ZrAu3 (No. 59), +3% isotropic strain within the (010) plane / r2SCAN+SOC / mean atomic volume 18.5 Å^3/atom